r²SCAN+U shifted to the HSE06 gap predicts that La2MgVO6 (space group #148) has a direct absorption edge (α = 1 μm⁻¹) of 2.90 eV, a calculated absorption onset energy minus bandgap of 0.11 eV, a direct absorption edge (α = 10 μm⁻¹) of 2.91 eV, an optical absorption coefficient for vertical transitions at a wavelength of 589 nm of 0.00 per μm and a theoretical maximum power conversion efficiency of a 0.5 μm thick solar cell from direct absorption of 3.0 %.